Simulation summary

We ran r2SCAN meta-GGA on Dy₄O₅S (P3̄m1) and found that its electron Fröhlich coupling constant α is 2.06, its E_b of the large electron polaron is 127.2 meV, its electron large-polaron effective mass is 1.065 m0, its Fröhlich coupling constant for holes is 2.90, its E_b of the large hole polaron is 182.9 meV and its Fröhlich polaron mass for holes is 3.713 m0.